DFT results

According to r2SCAN+rVV10, Rb3Ag4Cl9 in R-3m has an energy above hull of 29 meV/atom, a cohesive energy of 2.97 eV/atom, a states at Fermi level of 0.24 per eV per atom, an unenhanced Sommerfeld coefficient of 9.1 mJ/(mol K²) and a density of 3.99 g/cm³.
According to r2SCAN, harmonic, at constant volume, CrMnB3 in Cmcm has a harmonic heat capacity at 298 K by r2SCAN of 83.0 J/(mol K).
At the PBEsol+DMFT level, Ta2Ti2Ru in I4/mmm shows an electronic heat capacity coefficient γ of 17.945 mJ/(mol K²).
According to r²SCAN, Sc6AlTe2 in P-62m has an energy above hull of 20 meV/atom, a cohesive energy of 4.31 eV/atom, a states at Fermi level of 0.75 per eV per atom, an unenhanced Sommerfeld coefficient of 15.84 mJ/(mol K²), a density of 4.45 g/cm³ and a formation energy with spin-orbit coupling of -0.716 eV/atom.
According to r2SCAN+rVV10, a-Sn0.49Ga0.4In0.11O1.745 (remark: a learned potential made the glass) has a vibrational entropy at 300 K of 2.35 k_B per atom and a zero-point energy of 69.1 meV/atom.
At the PBEsol+DMFT level, the Nb6FeAs2(10-10) surface in P-62m (film 6.1 angstroms in thickness) shows an electronic heat capacity coefficient γ of 25.317 mJ/(mol K²).
According to PBEsol+DMFT, CaVO2H in P4/mmm has an electronic heat capacity coefficient γ of 27.785 mJ/(mol K²).
According to r²SCAN, SrPt6Ga4 in P-6m2 has an energy above hull of 7 meV/atom, a cohesive energy of 5.09 eV/atom, a states at Fermi level of 0.35 per eV per atom, an unenhanced Sommerfeld coefficient of 9.1 mJ/(mol K²), a density of 13.87 g/cm³ and a formation energy with spin-orbit coupling of -0.758 eV/atom.
According to r2SCAN+rVV10, Y4As3 in R-3m has an energy above hull of 55 meV/atom, a cohesive energy of 5.31 eV/atom, a states at Fermi level of 0.38 per eV per atom, an unenhanced Sommerfeld coefficient of 6.23 mJ/(mol K²) and a density of 5.19 g/cm³.
At the r2SCAN+U level, SrMgVF6 in P-31c shows an isochoric heat capacity (50 K) of 36.0 J/(mol K), an isochoric heat capacity (100 K) of 90.0 J/(mol K), an isochoric heat capacity (200 K) of 161.1 J/(mol K), an isochoric heat capacity (298 K) of 190.8 J/(mol K), an isochoric heat capacity (600 K) of 215.1 J/(mol K) and an isochoric heat capacity (1000 K) of 221.4 J/(mol K).
According to r²SCAN, YZr in Pmmn has an energy above hull of 88 meV/atom, a cohesive energy of 4.82 eV/atom, a states at Fermi level of 1.11 per eV per atom, an unenhanced Sommerfeld coefficient of 5.22 mJ/(mol K²) and a density of 5.39 g/cm³.
At the r²SCAN level, Sc6Ir5Cu in Immm shows an energy above hull of 0.0 meV/atom, a cohesive energy of 6.30 eV/atom, a states at Fermi level of 0.39 per eV per atom, an unenhanced Sommerfeld coefficient of 10.9 mJ/(mol K²), a density of 10.78 g/cm³ and a formation energy with spin-orbit coupling of -0.979 eV/atom.
At the r²SCAN level, mu-Nb7Ni6 shows an energy above hull of 0.0 meV/atom, a cohesive energy of 5.82 eV/atom, a states at Fermi level of 0.98 per eV per atom, an unenhanced Sommerfeld coefficient of 29.9 mJ/(mol K²) and a density of 8.95 g/cm³.
At the r2SCAN+U level, CaVF6 in P-1 shows an isochoric heat capacity (50 K) of 40.0 J/(mol K), an isochoric heat capacity (100 K) of 85.6 J/(mol K), an isochoric heat capacity (200 K) of 140.8 J/(mol K), an isochoric heat capacity (298 K) of 165.6 J/(mol K), an isochoric heat capacity (600 K) of 189.6 J/(mol K) and an isochoric heat capacity (1000 K) of 196.0 J/(mol K).
According to r²SCAN, Pa7Tl in Fm-3m has an energy above hull of 10 meV/atom, a cohesive energy of 5.83 eV/atom, a states at Fermi level of 1.65 per eV per atom, an unenhanced Sommerfeld coefficient of 31.12 mJ/(mol K²), a density of 15.33 g/cm³ and a formation energy with spin-orbit coupling of -0.002 eV/atom.
According to PBEsol+DMFT, V4CrMn in P4/mmm (+2.4% biaxial strain in the (100) plane, other dimensions held) has an electronic heat capacity coefficient γ of 16.152 mJ/(mol K²).
According to r2SCAN+rVV10, Lu2CAt2 in P-3m1 has an isochoric heat capacity (50 K) of 59.5 J/(mol K), an isochoric heat capacity (100 K) of 89.5 J/(mol K), an isochoric heat capacity (200 K) of 110.0 J/(mol K), an isochoric heat capacity (298 K) of 117.0 J/(mol K), an isochoric heat capacity (600 K) of 122.5 J/(mol K) and an isochoric heat capacity (1000 K) of 124.0 J/(mol K).
At the PBEsol+DMFT level, NbTiMoS6 in P3m1 shows an electronic heat capacity coefficient γ of 7.137 mJ/(mol K²).
At the r2SCAN+U, quasi-harmonic to first order, at constant pressure, with the electrons' part, if any level, 9R-BaMnO3 shows a heat capacity at constant pressure at 300 K by r2SCAN+U of 99.5 J/(mol K).
According to r²SCAN, Nb6GaGe in Pm-3 has an energy above hull of 51 meV/atom, a cohesive energy of 5.95 eV/atom, a states at Fermi level of 1.47 per eV per atom, an unenhanced Sommerfeld coefficient of 27.60 mJ/(mol K²) and a density of 8.49 g/cm³.
According to r²SCAN, Ti2FeRu in P4/mmm has an energy above hull of 12 meV/atom, a cohesive energy of 5.60 eV/atom, a states at Fermi level of 0.29 per eV per atom, an unenhanced Sommerfeld coefficient of 2.72 mJ/(mol K²) and a density of 7.63 g/cm³.
At the r²SCAN level, TiVSi in Pnma shows an energy above hull of 0.0 meV/atom, a cohesive energy of 5.39 eV/atom, a states at Fermi level of 0.60 per eV per atom, an unenhanced Sommerfeld coefficient of 4.23 mJ/(mol K²) and a density of 4.91 g/cm³.
According to PBEsol+DMFT, Ti2RuZn in P4/mmm has an electronic heat capacity coefficient γ of 4.148 mJ/(mol K²).
According to PBEsol+DMFT, VRu5 in Cmmm has an electronic heat capacity coefficient γ of 19.212 mJ/(mol K²).